formula; symmetry; functional; magnetic moment [μB per formula unit]
NaLaOS; P4/nmm; r2SCAN+rVV10; 0.00
ScCo4Ru; F-43m; r2SCAN; 8.04